compound	functional	result
cubic Ag₂O (100) covered by tetragonal TaP (001)	r2SCAN+rVV10	shortest distance across 2.01 Å; interface dipole 0.296 eV
orthorhombic KO (010) covered by fcc Ag (100)	r2SCAN+rVV10	shortest distance across 2.65 Å; interface dipole 2.08 eV
I4/mmm Ba2ZrO4(001) on Cmcm CaPtO3(010)	r2SCAN+rVV10	shortest distance across 2.24 Å
cubic Si (100) covered by cubic CdSe (100)	r2SCAN+rVV10	shortest distance across 2.27 Å; interface dipole 0.51 eV
cubic Si (111) covered by cubic AlP (110), fit 3	r2SCAN+rVV10	shortest distance across 2.29 Å
tetragonal Ga₂AsP (100) [zincblende (110)] covered by hexagonal NdGa₂ (10-12)	r2SCAN+rVV10	shortest distance across 2.41 Å; interface dipole -1.92 eV
rhombohedral Bi₂GeTe₄ (0001) covered by tetragonal TiAl₃ (112)	r2SCAN+rVV10	shortest distance across 2.76 Å
monoclinic ZnSiO₃ (100) covered by fcc Cu (111)	r2SCAN+rVV10	shortest distance across 2.11 Å
Fd-3m LaRu2(100) on P-421m BaTe3(001)	r2SCAN+rVV10	shortest distance across 2.62 Å; interface dipole -1.41 eV
I4/mmm WSi2(001) on Fm-3m SrO(100)	r2SCAN+rVV10	shortest distance across 1.68 Å; interface dipole 2.87 eV
monoclinic Ba₃P₁₄ (010) covered by cubic La (111)	r2SCAN+rVV10	shortest distance across 2.72 Å; interface dipole -1.06 eV
cubic Si (111) covered by trigonal Tm₂O₂S (0001)	r2SCAN+rVV10	shortest distance across 1.73 Å
cubic BAs (110) covered by SiO₂ (001) (I-42d)	r2SCAN+rVV10	shortest distance across 1.43 Å; interface dipole -0.143 eV
cubic CdTe (110) covered by cubic HfB₁₂ (110)	r2SCAN+rVV10	shortest distance across 2.23 Å
kesterite Cu₂ZnSnS₄ (001) covered by SiO₂ (001) (P4₃2₁2)	r2SCAN+rVV10	shortest distance across 1.93 Å; interface dipole 1.41 eV
R-3m As(0001) on I-42d ZnSnAs2(101)	r2SCAN+rVV10	shortest distance across 2.47 Å; interface dipole 0.07 eV
hexagonal Pd₂Si (10-10) covered by hexagonal PtSb (10-10)	r2SCAN+rVV10	shortest distance across 2.34 Å; contact potential -0.0513 eV
orthorhombic Ag₂GeS₃ (100) covered by hexagonal Ti₂InN (10-10)	r2SCAN+rVV10	shortest distance across 2.40 Å; interface dipole -0.97 eV
cubic BeS (110) covered by tetragonal Hf₃Ge₂ (100)	r2SCAN+rVV10	shortest distance across 2.32 Å; interface dipole -0.979 eV
Cmcm ZrSi2(010) on P63/mmc YCuO2(10-10)	r2SCAN+rVV10	shortest distance across 2.08 Å; interface dipole 0.11 eV
Fm-3m ScS(100) on R-3 ZnGeO3(0001)	r2SCAN+rVV10	shortest distance across 2.15 Å; interface dipole -0.58 eV
P4/nmm HfSiS(001) on I41md NbP(001)	r2SCAN+rVV10	shortest distance across 2.41 Å
rhombohedral RbHoS₂ (0001) covered by cubic TiW (111) [bcc (111)], fit 2	r2SCAN+rVV10	shortest distance across 3.50 Å; interface dipole 1.67 eV
cubic SnTe (100) covered by cubic VN (100)	r2SCAN+rVV10	shortest distance across 3.04 Å; interface dipole -0.301 eV